Computed values

formula & symmetry & system & functional & result \\
\hline
Mn$_{3}$Mo$_{3}$C & #227 & double counting: fixed, kelvin: 600 & PBEsol+DMFT at 600 K with a fixed double counting, paramagnetic & paramagnetic DMFT band gap 0.0 eV; effective mass enhancement from dynamical mean-field theory 2.3; electronic specific heat coefficient γ per formula unit from dynamical mean-field theory 36.2 mJ/(mol K²); local magnetic moment at long times in dynamical mean-field theory 1.4 μB; instantaneous local moment from dynamical mean-field theory 2.51 μB \\
InPd$_{2}$Ce & #194 & - & PBE & crystallographic density D$_{x}$ 9.04 g/cm^3; ΔE vs. competing phases 13 meV per atom; cohesive energy per atom 4.24 eV per atom; DOS at the Fermi level 1.98 per eV per atom \\
Zr5BP3 & P63/mcm & - & a learned potential, Reuss's bound at 300 K, on a structure that the potential relaxed and DFT didn't & K$_{R}$ (300 K, MLIP) 161.9 GPa \\
SnTe$_{2}$ & - & 2D form & PBE & density of states N(E) averaged over approximately E$_{F}$ ± 0.2 eV 0.494 states/eV per atom \\